We ran r²SCAN+DMFT at 600 K with no U on the anions, paramagnetic, at long wavelengths on Cu₂NiTiO₄ [#13] and found that its zero-frequency electronic refractive index n(0) within DMFT is 2.61.